crystal & space group & functional & result \\
\hline
Zr4Nb4Bi3Sb & Amm2 & PET-OMat-S (machine-learned potential) & unit-cell volume 538.8 Å³; number of atoms in the cell 24 \\
tungsten digermanide & No. 180 & r2SCAN & unit-cell volume 135.7 Å³; number of formula units Z 3 \\
Cu6AuAl & P-6m2 & PET-OMAD-S (machine-learned potential) & conventional cell volume 99.72 Å³; number of atoms in the cell 8 \\
Ag3Ta & No. 225 & PET-OMAD-S (machine-learned potential) & conventional cell volume (16 atoms) 266.1 Å³; volume per atom 16.63 Å³ \\
V2Pd6Pt & C2/m & r2SCAN & volume of the unit cell (18 atoms) 263.3 Å³ \\
GeSiS4 & I-4 & LDA & volume of the conventional unit cell 256.9 Å³; number of atoms in the cell 12 \\
AlIr2TiY & No. 119 & PBEsol & cell volume V (Z = 2) 180.8 Å³; volume per atom 18.08 Å³ \\
Sn2RhMg8 & No. 71 & r2SCAN & volume of the conventional unit cell 467.3 Å³; number of atoms in the cell 22; volume per atom 21.24 Å³ \\
B3Ta3N8 & No. 174 & PBEsol & cell volume V 156.0 Å³; number of formula units Z 1; volume per atom 11.15 Å³ \\
SnWS4 & R3m & optB88-vdW & unit cell volume (hexagonal axes, Z = 3) 370.0 Å³ \\
Al3GaN4 & No. 160 & vdW-DF & conventional cell volume (hexagonal axes) 268.9 Å³; number of formula units Z 3 \\
CoZnF5 & No. 15 & r2SCAN+U & conventional cell volume (Z = 4) 339.4 Å³ \\
PdZr & No. 63 & r2SCAN & cell volume V 152.2 Å³; number of atoms in the cell 8 \\
ZnBaSi & No. 129 & rev-vdW-DF2 & unit cell volume (Z = 2) 150.8 Å³; volume per atom 25.13 Å³ \\
ZrMgNa2Te4 & No. 10 & MS0 & unit cell volume (Z = 1) 232.2 Å³ \\
Sn2Te2SeS & No. 6 & r2SCAN & cell volume V 179.7 Å³; number of formula units Z 1 \\
AlBaSr2 & No. 99 & r2SCAN-L & unit-cell volume 178.3 Å³; number of atoms in the cell 4 \\
TiWTaC3 & P3m1 & N12 & unit cell volume 60.87 Å³; number of atoms in the cell 6 \\
Rb5FrF6 & No. 12 & r2SCAN & conventional cell volume (Z = 2) 564.7 Å³ \\
SnCdO2 & No. 99 & MACE-MPA-0+D3(BJ) (machine-learned potential) & volume of the conventional unit cell (4 atoms) 64.23 Å³ \\
BiGa2Ni4ZrHf3Sb & No. 5 & SG4 & unit cell volume 425.0 Å³; number of atoms in the cell 24 \\
Hf13Ba2O22 & No. 64 & PBEsol & cell volume (148 atoms) 1913 Å³ \\
WAs2 & Cmc21 & PET-MAD-S 1.6 (machine-learned potential) & cell volume V (12 atoms) 206.4 Å³; volume per atom 17.20 Å³ \\
Y2PF2 & No. 166 & r2SCAN+rVV10 & unit cell volume (hexagonal axes, Z = 3) 267.3 Å³; volume per atom 17.82 Å³ \\
Sr3Mg2Cu2As4 & P-3m1 & r2SCAN & unit cell volume (11 atoms) 258.2 Å³; volume per atom 23.48 Å³ \\
tin monocarbide & No. 186 & PBEsol+D3(BJ) & volume of the conventional unit cell (Z = 4) 124.4 Å³ \\
C14H16Cl2PtS2 & P-1 & r2SCAN+rVV10 & unit cell volume 384.3 Å³; number of formula units Z 1; volume per atom 10.98 Å³ \\
BaSrLa4Zn2O10 & I422 & r2SCAN+D3(BJ)-ATM & unit cell volume 538.4 Å³; number of formula units Z 2 \\
HfHg3Se2Br6 & No. 14 & r2SCAN & cell volume 742.6 Å³; number of formula units Z 2 \\
AlSc4N5 & No. 166 & MACE-MPA-0 (machine-learned potential) & cell volume V (hexagonal axes) 326.9 Å³; number of formula units Z 3 \\
MoRuScO6 & No. 113 & r2SCAN & unit cell volume (Z = 8) 806.4 Å³; volume per atom 11.20 Å³ \\
Ga2Co3Mg & No. 123 & r2SCAN & unit-cell volume 74.88 Å³; number of formula units Z 1; volume per atom 12.48 Å³ \\